formula  symmetry  theory  valence-band separation E<sub>v1</sub> − E<sub>v2</sub> [eV]
BaSiP2  I-42d  r2SCAN+rVV10  0.83
C<sub>18</sub>H<sub>16</sub>S<sub>2</sub>  P-1  r2SCAN+rVV10  1.60
Sr<sub>4</sub>AsCl<sub>5</sub>  C2/m  r2SCAN+rVV10  0.24
Tl<sub>2</sub>MgCl<sub>3</sub>F  Immm  r2SCAN+rVV10  0.13
Ca₂CeHfN₄  P2/m  r2SCAN  0.26
Rb3PmTb2Te6  C2/m  r2SCAN+rVV10  0.00
Sr<sub>3</sub>Sn<sub>2</sub>O<sub>7</sub>  Cmcm  r2SCAN  0.00
BaSb<sub>2</sub>B<sub>2</sub>O<sub>7</sub>  R32  r2SCAN  0.63